Simulation summary

[r²SCAN+rVV10] Tl3Y2SbS6 (space group C2/m, no. 12): elastic stiffness C44 = 30.5 GPa, elastic stiffness C55 = 30.4 GPa, elastic stiffness C66 = 33.5 GPa, elastic stiffness C15 = -13.4 GPa, elastic stiffness C25 = 13.5 GPa, elastic stiffness C35 = 0.0 GPa
[r²SCAN] BaZn2AlSi (space group I4mm): elastic stiffness C11 = 101 GPa, elastic stiffness C12 = 29.2 GPa, elastic stiffness C13 = 42.7 GPa, elastic stiffness C33 = 99.3 GPa, elastic stiffness C44 = 57.1 GPa, elastic stiffness C66 = 39.7 GPa
[r²SCAN+rVV10] HfSe3 (space group P2_1/m, no. 11): elastic stiffness C44 = 19.1 GPa, elastic stiffness C55 = 9.5 GPa, elastic stiffness C66 = 30.7 GPa, elastic stiffness C15 = -0.6 GPa, elastic stiffness C25 = 0.2 GPa, elastic stiffness C35 = 1.0 GPa
[r²SCAN] Sr8Mg2Ag (space group C2/m, no. 12): elastic stiffness C46 = 1.3 GPa
[r²SCAN] SrZn3(CO3)4 (space group R32, no. 155): elastic stiffness C11 = 195 GPa, elastic stiffness C12 = 142 GPa, elastic stiffness C13 = 77.2 GPa, elastic stiffness C33 = 129 GPa, elastic stiffness C44 = 26.5 GPa, elastic stiffness C14 = 10.0 GPa
[r²SCAN+rVV10] Y2I3 (space group C2/m): elastic stiffness C11 = 22.1 GPa, elastic stiffness C12 = 8.0 GPa, elastic stiffness C13 = 8.9 GPa, elastic stiffness C22 = 59.1 GPa, elastic stiffness C23 = 9.5 GPa, elastic stiffness C33 = 24.1 GPa
[r²SCAN+rVV10] Rb2WSe4 (space group Pnma, no. 62): elastic stiffness C11 = 33.4 GPa, elastic stiffness C12 = 8.6 GPa, elastic stiffness C13 = 10.5 GPa, elastic stiffness C22 = 38.2 GPa, elastic stiffness C23 = 7.4 GPa, elastic stiffness C33 = 33.2 GPa
[r²SCAN] SrPt4Zn8 (space group I4/mmm, no. 139): elastic stiffness C11 = 204 GPa, elastic stiffness C12 = 62.0 GPa, elastic stiffness C13 = 77.1 GPa, elastic stiffness C33 = 261 GPa, elastic stiffness C44 = 36.4 GPa, elastic stiffness C66 = 21.8 GPa
[r²SCAN] CoPd3Ge4 (space group Pm, no. 6): elastic stiffness C46 = -8.0 GPa
[r²SCAN+rVV10] C6H8CdI2N4 (space group C2/c, no. 15): elastic stiffness C44 = 5.6 GPa, elastic stiffness C55 = 4.7 GPa, elastic stiffness C66 = 0.3 GPa, elastic stiffness C15 = -5.5 GPa, elastic stiffness C25 = 1.5 GPa, elastic stiffness C35 = -0.7 GPa
[r²SCAN] TiRh5 (space group Cmmm): elastic stiffness C11 = 386 GPa, elastic stiffness C12 = 197 GPa, elastic stiffness C13 = 202 GPa, elastic stiffness C22 = 392 GPa, elastic stiffness C23 = 185 GPa, elastic stiffness C33 = 386 GPa
[r²SCAN] ordered Hf1.5Zr0.5Ga (space group Fmm2, no. 42): elastic stiffness C11 = 211 GPa, elastic stiffness C12 = 84.0 GPa, elastic stiffness C13 = 88.3 GPa, elastic stiffness C22 = 208 GPa, elastic stiffness C23 = 72.6 GPa, elastic stiffness C33 = 190 GPa
[r²SCAN] Hf4Al11Si (space group Pmmm, no. 47): elastic stiffness C44 = 87.5 GPa, elastic stiffness C55 = 86.9 GPa, elastic stiffness C66 = 105 GPa
[r²SCAN+rVV10] C6H6CaCl2N2O (space group Pc, no. 7): elastic stiffness C44 = 11.0 GPa, elastic stiffness C55 = 4.1 GPa, elastic stiffness C66 = 3.6 GPa, elastic stiffness C15 = -0.2 GPa, elastic stiffness C25 = -1.9 GPa, elastic stiffness C35 = -3.0 GPa
[r²SCAN] Ta3Sn (space group Pm-3n, no. 223): elastic stiffness C11 = 301 GPa, elastic stiffness C12 = 136 GPa, elastic stiffness C44 = 20.7 GPa
[r²SCAN] ZrPt5Zn4 (space group P4/mmm, no. 123) (remark: elastically unstable): elastic stiffness C11 = 113 GPa, elastic stiffness C12 = 263 GPa, elastic stiffness C13 = 184 GPa, elastic stiffness C33 = 236 GPa, elastic stiffness C44 = 92.7 GPa, elastic stiffness C66 = 85.3 GPa